Crystal & Space group & Functional & K_R (300 K, r2SCAN+U) [GPa] \\
\hline
BaCu3O4 & #65 & r2SCAN+U, Reuss's bound at 300 K & 61.6 \\